DFT results

| Formula | Symmetry | Theory | Result |
|---|---|---|---|
| Sc5Cu4Al | P4/mmm | DFT (PBEsol) | V/N 17.0 Å3/atom |
| orthorhombic La3 Ni1 | Pnma | DFT (r2SCAN) | La 5d PDOS per atom integrated over occupied states 2.3; DOS-weighted average of E − E_F over occupied La 5d states -1.29 eV; La 4f PDOS per atom integrated over occupied states 0.1; DOS-weighted average of E − E_F over occupied La 4f states -1.15 eV; Ni 3d PDOS per atom integrated over occupied states 8.8; DOS-weighted average of E − E_F over occupied Ni 3d states -2.00 eV |